Computed values

We ran DFT (r2SCAN) on La4ZnSn8 (Pmm2) and found that its product of resistivity and electron mean free path along the least favourable axis is 109 ×10⁻¹⁶ Ω m².

When La2MnC2 (C2/m) is calculated with DFT (r2SCAN), the product of resistivity and electron mean free path along the least favourable axis is 131 ×10⁻¹⁶ Ω m².

We ran DFT (r2SCAN) on NbFeNiRh (Pmmm) and found that its product of resistivity and electron mean free path along the least favourable axis is 17.9 ×10⁻¹⁶ Ω m² and its degree of transport spin polarisation is -48 %.

We ran DFT (r2SCAN) on Sc5CSe4 (I4/m) and found that its product of resistivity and electron mean free path along the least favourable axis is 28.3 ×10⁻¹⁶ Ω m² and its degree of transport spin polarisation is -22 %.

When Ca6PdAg3 (P21/m) is calculated with DFT (r2SCAN), the product of resistivity and electron mean free path along the least favourable axis is 30.8 ×10⁻¹⁶ Ω m².

We ran DFT (r2SCAN) on Hf5NbZn4 (P4/mmm) and found that its product of resistivity and electron mean free path along the least favourable axis is 50.2 ×10⁻¹⁶ Ω m².

We ran DFT (r2SCAN) on Ca2MgPt3Si4 (P-4m2) and found that its product of resistivity and electron mean free path along the least favourable axis is 21.0 ×10⁻¹⁶ Ω m².

When La2Rh5C3 (P4/mbm) is calculated with DFT (r2SCAN), the product of resistivity and electron mean free path along the least favourable axis is 28.3 ×10⁻¹⁶ Ω m².